At the DFT-LDA level, Mn4N in P-43m shows a cell volume V (Z = 1) of 49.38 Å³ and a volume per atom of 9.876 Å³.
According to DFT (r2SCAN), Sr3Zn2In4 in C2/m has a cell volume V (18 atoms) of 515.0 Å³.
According to PW91, B2 CuPd in Pm-3m has a cell volume V (2 atoms) of 27.51 Å³.
According to PET-OMat-S (machine-learned potential), Ca2Au3Zn6 in P-62m has a cell volume V (Z = 1) of 220.9 Å³.
At the r2SCAN+rVV10 level, Ir5Ni in P-6m2 shows a cell volume V of 81.42 Å³, a number of atoms in the cell of 6 and a volume per atom of 13.57 Å³.
According to DFT (PBEsol), Rb2SF4Cl2 in I4/m has a cell volume V (18 atoms) of 433.2 Å³.
According to DFT (r2SCAN), SnZn2SiSb4 in I-4 has a cell volume V (16 atoms) of 470.9 Å³.
According to DFT (r2SCAN), Tc3Mo2Ti4 in P-3m1 has a cell volume V (Z = 1) of 135.8 Å³.
At the DFT (r2SCAN) level, ZnPdZr2 in P4/mmm shows a cell volume V of 73.76 Å³ and a number of formula units Z of 1.
According to SevenNet-l3i5 (machine-learned potential), Bi2Pd3Se2 in R-3m has a cell volume V (hexagonal axes) of 456.7 Å³, a number of formula units Z of 3 and a volume per atom of 21.75 Å³.
According to DFT-LDA, CdAlGaSe3Te in P1 has a cell volume V of 183.4 Å³, a number of formula units Z of 1 and a volume per atom of 26.20 Å³.
At the DFT (r2SCAN) level, Mg2PSe in Cmmm shows a cell volume V of 339.8 Å³ and a number of atoms in the cell of 16.